Ruddlesden-Popper Ba2PbO4 [I4/mmm] by PBE => unit-cell volume 258.9 Å³, number of atoms in the cell 14
Pb2TeS [P4/mmm] by PBE => cell volume (4 atoms) 127.3 Å³